- CsMoF7 (Pa-3): r2SCAN shifted to the HSE06 gap direct absorption edge (α = 10 μm⁻¹) 6.00 eV, direct absorption coefficient at 589 nm 0.00 per μm, ideal PCE at 0.5 μm absorber thickness (direct transitions only) 0.0 %
- Na2As2Se5 (C2/m): r2SCAN+rVV10 shifted to the HSE06 gap direct absorption edge (α = 10 μm⁻¹) 0.67 eV, ideal PCE at 0.5 μm absorber thickness (direct transitions only) 19.3 %
- ReO3-type scandium fluoride: r2SCAN shifted to the HSE06 gap direct absorption edge (α = 10 μm⁻¹) 9.33 eV, direct absorption coefficient at 589 nm 0.00 per μm, ideal PCE at 0.5 μm absorber thickness (direct transitions only) 0.0 %
- Cs2Au2PaTe4 (C2/m): r2SCAN+rVV10 shifted to the HSE06 gap direct absorption edge (α = 10 μm⁻¹) 2.60 eV, ideal PCE at 0.5 μm absorber thickness (direct transitions only) 19.7 %